Simulation summary

## Ni(111) on top of CaZrO3(001)
r²SCAN+rVV10 results
interface spacing: 1.72 Å

## Ag(001) on top of LaOBr(001)
r²SCAN+rVV10 results
interface spacing: 2.92 Å

## W(110) on LaPO4(010) (monazite structure)
r²SCAN+rVV10 results
interface spacing: 2.18 Å

## Ta(110) on top of tetragonal zirconia-structured HfO2(001)
r²SCAN+rVV10 results
interface spacing: 1.46 Å

## Au(111) on CaWO4(001) (scheelite structure)
r²SCAN+rVV10 results
interface spacing: 2.61 Å

## K(110) on top of CaF2(111)
r²SCAN+rVV10 results
interface spacing: 2.74 Å

## Ir(001) on top of La2SiO5(100)
r²SCAN+rVV10 results
interface spacing: 2.32 Å

## CuZn(110) on La2SiO5(−101) (X1 oxyorthosilicate structure)
r²SCAN+rVV10 results
interface spacing: 2.11 Å

## Re(0001) on Mg-ended KMgF3(001) (cubic perovskite structure)
r²SCAN+rVV10 results
interface spacing: 2.57 Å

## Ag(111) on BaWO4(101) (scheelite structure)
r²SCAN+rVV10 results
interface spacing: 2.64 Å

## Pd(001) on top of SnO2(101)
r²SCAN+rVV10 results
interface spacing: 1.66 Å

## TiN(001) on Li2SiO3(100) (lithium metasilicate structure)
r²SCAN+rVV10 results
interface spacing: 2.13 Å